1. ZrFe4Ag [F-43m]: r2SCAN energy above hull 108 meV/atom, cohesive energy 4.54 eV/atom, states at Fermi level 0.30 per eV per atom, unenhanced Sommerfeld coefficient 4.26 mJ/(mol K²), density 8.18 g/cm³
2. PuNiAsN [P4/nmm]: r2SCAN energy above hull 0.0 meV/atom, cohesive energy 4.91 eV/atom, states at Fermi level 0.62 per eV per atom, unenhanced Sommerfeld coefficient 5.80 mJ/(mol K²), density 10.58 g/cm³, formation energy with spin-orbit coupling -1.038 eV/atom
3. Ta2NiRu5B2 [P4/mbm]: r2SCAN energy above hull 21 meV/atom, cohesive energy 6.87 eV/atom, states at Fermi level 0.44 per eV per atom, unenhanced Sommerfeld coefficient 10.4 mJ/(mol K²), density 12.58 g/cm³, formation energy with spin-orbit coupling -0.428 eV/atom
4. tetragonal MnIr₅Zn₂B₂ [P4/mbm]: r2SCAN energy above hull 73 meV/atom, cohesive energy 5.69 eV/atom, states at Fermi level 0.28 per eV per atom, unenhanced Sommerfeld coefficient 6.7 mJ/(mol K²), density 15.33 g/cm³, formation energy with spin-orbit coupling -0.254 eV/atom
5. Ac2Fe2Ge2N [C2/m]: r2SCAN energy above hull 0.0 meV/atom, cohesive energy 4.83 eV/atom, states at Fermi level 0.24 per eV per atom, unenhanced Sommerfeld coefficient 3.92 mJ/(mol K²), density 8.31 g/cm³, formation energy with spin-orbit coupling -0.694 eV/atom
6. rhombohedral Ag₄Sn₃Te₈ [R3̄m]: r2SCAN+rVV10 energy above hull 72 meV/atom, cohesive energy 2.98 eV/atom, states at Fermi level 0.35 per eV per atom, unenhanced Sommerfeld coefficient 12.3 mJ/(mol K²), density 6.72 g/cm³, formation energy with spin-orbit coupling -0.101 eV/atom
7. orthorhombic Sc₃HfPt₂ [Pmc2₁]: r2SCAN energy above hull 36 meV/atom, cohesive energy 5.96 eV/atom, states at Fermi level 0.84 per eV per atom, unenhanced Sommerfeld coefficient 11.88 mJ/(mol K²), density 9.65 g/cm³, formation energy with spin-orbit coupling -0.990 eV/atom
8. orthorhombic Ag₄S₂F [Cmcm]: r2SCAN energy above hull 29 meV/atom, cohesive energy 3.01 eV/atom, states at Fermi level 0.23 per eV per atom, unenhanced Sommerfeld coefficient 3.78 mJ/(mol K²), density 6.86 g/cm³
9. orthorhombic Fe₄Ni [Fmmm]: r2SCAN energy above hull 36 meV/atom, cohesive energy 4.68 eV/atom, states at Fermi level 0.77 per eV per atom, unenhanced Sommerfeld coefficient 9.15 mJ/(mol K²), density 8.13 g/cm³
10. orthorhombic CaCuIn₂ [Cmcm]: r2SCAN energy above hull 39 meV/atom, cohesive energy 3.10 eV/atom, states at Fermi level 0.28 per eV per atom, unenhanced Sommerfeld coefficient 2.64 mJ/(mol K²), density 6.26 g/cm³
11. Pd4Ag3 [I4/mmm]: r2SCAN energy above hull 19 meV/atom, cohesive energy 3.62 eV/atom, states at Fermi level 0.56 per eV per atom, unenhanced Sommerfeld coefficient 9.31 mJ/(mol K²), density 11.22 g/cm³
12. orthorhombic SrMgZn₂ [Pnma]: r2SCAN energy above hull 13 meV/atom, cohesive energy 1.80 eV/atom, states at Fermi level 0.59 per eV per atom, unenhanced Sommerfeld coefficient 5.60 mJ/(mol K²), density 4.07 g/cm³